DFT results

Calculations on CaYCuTe3 in P21/m with r²SCAN + spin-orbit coupling (remark: The undoped crystal's own electrons and holes change the coefficient by 10 μV/K or more up to 10¹⁸ per cm³ at 600 K and up to 10¹⁹ at 900 K, and the second set's often at heavier doping and lower temperature too. Those values, of which some even have their sign reversed, hang on the gap, and on giving electrons and holes the same relaxation time. r2SCAN usually makes a gap too narrow. HSE06 gives these bands a gap of 0.92 eV) yield an intrinsic σ/τ along the most conductive axis at room temperature of 0.00021 ×10¹⁸ per Ω m s, an intrinsic σ/τ along the most conductive axis at 600 K of 0.081 ×10¹⁸ per Ω m s, an intrinsic σ/τ along the most conductive axis at 900 K of 0.71 ×10¹⁸ per Ω m s, an undoped σ/τ along the second-best conducting axis at room temperature of 0.00011 ×10¹⁸ per Ω m s, an undoped σ/τ along the second-best conducting axis at 600 K of 0.042 ×10¹⁸ per Ω m s and an undoped σ/τ along the second-best conducting axis at 900 K of 0.38 ×10¹⁸ per Ω m s. With HSE06 + spin-orbit coupling, we obtain for CaSn5Se6 in C2/m an intrinsic σ/τ along the most conductive axis at room temperature of 0.0011 ×10¹⁸ per Ω m s, an intrinsic σ/τ along the most conductive axis at 600 K of 0.12 ×10¹⁸ per Ω m s, an intrinsic σ/τ along the most conductive axis at 900 K of 0.87 ×10¹⁸ per Ω m s, an undoped σ/τ along the second-best conducting axis at room temperature of 0.00090 ×10¹⁸ per Ω m s, an undoped σ/τ along the second-best conducting axis at 600 K of 0.099 ×10¹⁸ per Ω m s and an undoped σ/τ along the second-best conducting axis at 900 K of 0.73 ×10¹⁸ per Ω m s. Calculations on Ag2 Ge1 Mg1 O4 in I-4 with r²SCAN + spin-orbit coupling (remark: The undoped crystal's own electrons and holes change the coefficient by 10 μV/K or more up to 10¹⁸ per cm³ at 600 K and up to 10²⁰ at 900 K, and the second set's often at heavier doping and lower temperature too. Those values, of which some even have their sign reversed, hang on the gap, and on giving electrons and holes the same relaxation time. r2SCAN usually makes a gap too narrow. HSE06 gives these bands a gap of 1.93 eV) yield a σaa/τ at zero doping and T = 600 K of 0.0087 ×10¹⁸ per Ω m s, a σaa/τ at zero doping and T = 900 K of 0.18 ×10¹⁸ per Ω m s, a ratio of c-axis electrical conductivity to relaxation time at 600 K without doping of 0.0078 ×10¹⁸ per Ω m s and a ratio of c-axis electrical conductivity to relaxation time at 900 K without doping of 0.16 ×10¹⁸ per Ω m s. With HSE06 + spin-orbit coupling, we obtain for BiSb3S6 in P21/m an undoped electrical conductivity over relaxation time at 600 K of 4.3e-05 ×10¹⁸ per Ω m s and an undoped electrical conductivity over relaxation time at 900 K of 0.0036 ×10¹⁸ per Ω m s.